First-principles data

r2SCAN+U gives Li3Cr2(PO4)2F2 (P-1) a total spin moment of 7.00 μB per formula unit. vdW-DF-cx gives PbBr2 (Fm-3m) a total spin moment of 0.00 μB per formula unit. HLE17 predicts that Fr2MoOBr5 (I4mm) (remark: another spin order may be lower) has a total spin moment of 1.00 μB per formula unit. r2SCAN+rVV10 predicts that cesium arsenide (Cs2As3) (R-3c) has a total spin moment of 0.00 μB per formula unit. r2SCAN meta-GGA predicts that Sc3Pt2In3 intermetallic (P-62m) has a total spin moment of 0.00 μB per formula unit. r2SCAN meta-GGA predicts that SrPtP (P21/c) has a total spin moment of 0.00 μB per formula unit. DFT-LDA gives Mn2ZnGa (Fm-3m) (remark: another spin order may be lower) a total spin moment of 5.18 μB per formula unit. r2SCAN+rVV10 gives barium tin oxide (Ba6SnO2) (C2/m) a total spin moment of 1.69 μB per formula unit.